DFT results

## CaCr(PO4)2 (C2/m)
r2SCAN+U results
E_form: -2.64 eV atom⁻¹

## Au₀.₂₃₈Pt₀.₇₆₂Al₂ (No. 225), random substitutional alloy
DFT (r2SCAN) results
E_form: -0.85 eV atom⁻¹

## C₈H₂₄As₆BiN₂RbS₁₂ (No. 148)
r2SCAN+rVV10 results
E_form: -0.24 eV atom⁻¹

## Ti₃VCN₃ (No. 160)
DFT-PBEsol results
E_form: -1.55 eV atom⁻¹